Simulation summary

ordered Hf0.5Ti0.5O2 (space group No. 18) | HSE | theoretical energy band gap: 4.38 eV [expt.: Hf0.5Ti0.5O2 (orthorhombic, Pbcn): optical gap = 3.42 eV (film, annealed, indirect allowed transition, XPS Hf:Ti 0.38:0.62, optical absorption)]
Cs2SnBr2Cl2 (space group No. 139) | r2SCAN+rVV10 | distance between the nearest tin and chlorine atoms: 2.75 Å | distance between the nearest tin and bromine atoms: 2.95 Å | distance between the nearest cesium and bromine atoms: 3.56 Å
ordered Cs0.5Na0.5NbO3 (space group No. 6) | GGA-PBEsol (remark: doubtful: it relaxed to a cell whose proportions differ from the given one's by over 8%) | me*: 0.49 m₀
Fr6SnBr8 (space group No. 148) | r2SCAN+rVV10 | average Fr Bader charge: 0.84 e | average Sn Bader charge: 1.18 e | average Br Bader charge: -0.78 e